First-principles data

| Formula | Symmetry | Functional | Result |
|---|---|---|---|
| FrAtCl2 | R-3m | r2SCAN+rVV10 | unit cell volume (hexagonal axes) 439.1 Å³; number of atoms in the cell 12 |
| WC-type tantalum nitride | - | vdW-DF | cell volume V (2 atoms) 22.41 Å³ |
| Hf5SiN8 | R-3m | PET-OMat-S (machine-learned potential) | unit cell volume (hexagonal axes) 525.9 Å³; number of formula units Z 3 |
| Au3TaS3Te | R3m | BEEF-vdW | unit cell volume (hexagonal axes) 683.8 Å³; number of atoms in the cell 24; volume per atom 28.49 Å³ |
| Ru7Rh | Cmm2 | GFN1-xTB (tight binding) | unit cell volume 225.7 Å³; number of atoms in the cell 16; volume per atom 14.11 Å³ |
| KNbS3 | R3m | PBEsol | unit cell volume (hexagonal axes, Z = 3) 343.0 Å³ |
| LiCrTe2 | Pnnm | r2SCAN | unit cell volume 181.4 Å³; number of atoms in the cell 8 |
| potassium hexafluorozirconate (K2ZrF6) | C2/c | r2SCAN | unit cell volume (36 atoms) 517.3 Å³; volume per atom 14.37 Å³ |
| SrPdAl3 | I4mm | r2SCAN+rVV10 | unit cell volume (10 atoms) 207.3 Å³ |
| RhIn3 | Cmcm | PBEsol | unit-cell volume (Z = 4) 322.5 Å³ |
| GeC4Si3 | P3m1 | GFN1-xTB (tight binding) | cell volume 93.76 Å³; number of formula units Z 1 |
| In4AlP2Sb3 | C2 | r2SCAN | unit-cell volume (20 atoms) 594.8 Å³; volume per atom 29.74 Å³ |
| ScPtCoIn | F-43m | PBEsol | unit-cell volume 255.7 Å³; number of formula units Z 4 |
| Ge3WN4 | P-1 | r2SCAN | unit cell volume 915.8 Å³; number of formula units Z 8 |
| Be10Al2C5N2 | P-3m1 | r2SCAN | cell volume (Z = 1) 143.3 Å³ |
| NaLuRhSb | P-42m | r2SCAN | cell volume V (Z = 4) 331.4 Å³; volume per atom 20.71 Å³ |
| GaAl3Sb2As2 | Pm | r2SCAN | volume of the unit cell 207.8 Å³; number of atoms in the cell 8 |
| FeCo9Ni2 | P3m1 | r2SCAN | volume of the unit cell 128.4 Å³; number of formula units Z 1; volume per atom 10.70 Å³ |
| MgCd2GeTe2Se2 | R3m | r2SCAN+rVV10 | volume of the conventional unit cell (hexagonal axes, Z = 6) 1389 Å³ |
| Ga5PN2Sb2 | R3m | PET-OMAD-S (machine-learned potential) | cell volume (hexagonal axes) 577.9 Å³; number of atoms in the cell 30 |
| RhNiCuAl3 | Cmcm | PET-OMat-S (machine-learned potential) | unit cell volume 318.8 Å³; number of formula units Z 4 |
| CaSn3Te4 | I-43m | r2SCAN | unit-cell volume (64 atoms) 2093 Å³; volume per atom 32.71 Å³ |
| BaMg2Ge2 | I4/mmm | r2SCAN+rVV10 | unit cell volume 244.3 Å³; number of atoms in the cell 10 |
| CaHf2N3 | C2/m | r2SCAN | unit-cell volume (24 atoms) 295.9 Å³ |